Simulation summary

| Crystal | Space group | Method | Result |
|---|---|---|---|
| Mn₂LuSb₂ | P-3m1 | MACE-MPA-0 (machine-learned potential) | formation energy -0.2 eV/atom |
| Mg₂CaGe | P4/nmm | DFT-r2SCAN | reflectivity for light of wavelength 450 nm 56 %; reflectivity for light of wavelength 550 nm 59 %; reflectivity for light of wavelength 633 nm 44 %; reflectivity for light of wavelength 650 nm 42 % |
| Pt₄Nb | Imma | DFT-r2SCAN | N(EF) with SOC 0.39 per eV per atom; cohesive energy Ec including the spin-orbit interaction 5.91 eV/atom |
| Al₂GaInO₆ | C2/c | DFT-r2SCAN | 44 component of the elastic stiffness tensor in Voigt notation 79.4 GPa; 55 component of the elastic stiffness tensor in Voigt notation 83.5 GPa; 66 component of the elastic stiffness tensor in Voigt notation 54.6 GPa; 15 component of the elastic stiffness tensor in Voigt notation -31.8 GPa; 25 component of the elastic stiffness tensor in Voigt notation 16.2 GPa; 35 component of the elastic stiffness tensor in Voigt notation -4.4 GPa |